Simulation summary

crystal  symmetry  theory  unit-cell volume [Å³]  number of formula units Z
Na3UV2S6  C2/m  r2SCAN  474.2  2